Task: estimate the r2SCAN+D4 result for perovskite KCoF₃.
Answer: volume of the conventional unit cell 66.10 Å³ and number of atoms in the cell 5

Task: estimate the GGA-PBE result for Li₁₅Ga₄ [R-3m].
Answer: volume of the conventional unit cell (hexagonal axes) 938.2 Å³ and number of formula units Z 3

Task: estimate the r2SCAN+rVV10 result for HgBeTe₂ [P4₂/m].
Answer: volume of the conventional unit cell 258.1 Å³, number of formula units Z 2 and volume per atom 32.26 Å³

Q: What does PET-OMAD-S (machine-learned potential) give for L12 ScGa₃?
A: The volume of the conventional unit cell is 66.19 Å³ and the number of formula units Z is 1.

Task: estimate the MACE-MPA-0 (machine-learned potential) result for MgCd₃Cu₈ [P-4m2].
Answer: volume of the conventional unit cell 178.0 Å³, number of atoms in the cell 12 and volume per atom 14.83 Å³

Task: estimate the r²SCAN result for Ag₂MgGeO₄ [I-4].
Answer: volume of the conventional unit cell (16 atoms) 219.7 Å³ and volume per atom 13.73 Å³

Q: What does r²SCAN give for Zr2V3Ir [P63/mmc]?
A: The volume of the conventional unit cell is 198.0 Å³ and the number of atoms in the cell is 12.

Q: What does GGA-PBEsol give for RhCu₂Al [P4/mmm]?
A: The volume of the conventional unit cell is 49.63 Å³ and the number of formula units Z is 1.

Q: What does HSEsol give for In₃Ga₄SbAs₆ [Cm]?
A: The volume of the conventional unit cell is 706.6 Å³ and the number of formula units Z is 2.

Task: estimate the r2SCAN+rVV10 result for Tl2OsCOBr2F3 [P21/c].
Answer: volume of the conventional unit cell (80 atoms) 1722 Å³

Task: estimate the GGA-PBEsol result for Ba₃HfZr₂As₆ [C2/m].
Answer: volume of the conventional unit cell 617.6 Å³ and number of formula units Z 2

Task: estimate the r2SCAN+U result for MnGeSiO₆ [Pmn2₁].
Answer: volume of the conventional unit cell 157.7 Å³ and number of formula units Z 2

Q: What does r²SCAN give for ZrFe₄Si₂ [Cmmm]?
A: The volume of the conventional unit cell is 190.7 Å³, the number of atoms in the cell is 14 and the volume per atom is 13.62 Å³.

Q: What does r²SCAN give for Ti₄ZnC₂Sb [P-6m2]?
A: The volume of the conventional unit cell is 114.5 Å³, the number of atoms in the cell is 8 and the volume per atom is 14.31 Å³.

Q: What does GGA-PBE give for ZrBr₂ [P-3m1]?
A: The volume of the conventional unit cell is 86.16 Å³ and the number of formula units Z is 1.

Task: estimate the r2SCAN+D3(BJ) result for TeSe₃O₈ [Pm].
Answer: volume of the conventional unit cell 171.0 Å³ and number of formula units Z 1

Q: What does DFT-LDA give for Pb₃Sn₂SeTe₄ [I4mm]?
A: The volume of the conventional unit cell (Z = 2) is 614.9 Å³ and the volume per atom is 30.75 Å³.

Task: estimate the PET-OMat-S (machine-learned potential) result for GeSi3C3Sn [P3m1].
Answer: volume of the conventional unit cell 113.8 Å³ and number of formula units Z 1

Task: estimate the r²SCAN result for ScCu₃Ag₂ [R3m].
Answer: volume of the conventional unit cell (hexagonal axes) 271.4 Å³ and number of formula units Z 3

Task: estimate the DFT-LDA result for MgGeAs2 [I-42d].
Answer: volume of the conventional unit cell (Z = 4) 384.9 Å³

Q: What does r²SCAN give for RuSi₆₄ [P-43m]?
A: The volume of the conventional unit cell is 1294 Å³ and the number of formula units Z is 1.

Q: What does r2SCAN+U give for AgCoPO₄ [P-1]?
A: The volume of the conventional unit cell is 327.9 Å³ and the number of atoms in the cell is 28.

Task: estimate the r²SCAN result for Ba₂TaMoO₆ [P-6m2].
Answer: volume of the conventional unit cell 293.6 Å³ and number of formula units Z 2

Q: What does GGA-PBEsol give for Zr₂SiN₄ [Pm]?
A: The volume of the conventional unit cell (Z = 2) is 202.8 Å³.